Computed values

We ran r2SCAN meta-GGA on the (001) surface of Mo9O26 in P2/c (ending in O over MoO and O) and found that its vacuum work function is 5.15 eV. We ran r2SCAN meta-GGA on a (31-1)-oriented surface of Rh2Pt5 in C2/m, #12 and found that its vacuum work function is 5.50 eV. We ran r2SCAN meta-GGA on the (001) surface of Li2InAl in Pmma and found that its vacuum work function is 3.93 eV. We ran r2SCAN meta-GGA on a (100)-oriented surface of U4Tc7Ge6 in Im-3m, #229 (terminated by Ge over U4Tc2) and found that its vacuum work function is 3.83 eV.